| compound | symmetry | functional | result |
|---|---|---|---|
| tetragonal C3 N1 Nb2 Ti2 | I4/mmm | PET-OMat-S (machine-learned potential) | cell volume (16 atoms) 172.3 Å³; volume per atom 10.77 Å³ |
| rhombohedral cadmium magnesium telluride (CdMg₃Te₄) | R3m | AM05 | cell volume (hexagonal axes, 24 atoms) 816.6 Å³ |